a learned potential predicts that Ga<sub>0.05</sub>Si<sub>0.11</sub>Te<sub>0.84</sub> glass has a density of 5.243 g/cm³, a number density of 27.753 atoms/nm³ and a mean coordination of 2.558.
r2SCAN meta-GGA predicts that ZrW<sub>2</sub>N<sub>4</sub> [Pnnm] has a density of 10.70 g/cm³, an energy above competing phases of -107 meV/atom, a cohesive energy of 6.89 eV/atom and a states at Fermi level of 0.04 per eV per atom.
r2SCAN+rVV10 predicts that Ge<sub>0.48</sub>Sb<sub>0.14</sub>Te<sub>0.38</sub> glass (remark: a learned potential made the glass) has a density of 5.56 g/cm³.
r2SCAN meta-GGA gives Ag<sub>2</sub>Nb<sub>4</sub>O<sub>11</sub> [R3c] (remark: elastically unstable) a density of 6.12 g/cm³.